Computed values

At the rev-vdW-DF2 level, Pb2SSe (#129) shows a volume of the unit cell of 223.6 Å³ and a number of formula units Z of 2.
According to PBEsol, TlScSe2 (#140) has a volume of the unit cell of 431.8 Å³, a number of formula units Z of 4 and a volume per atom of 26.99 Å³.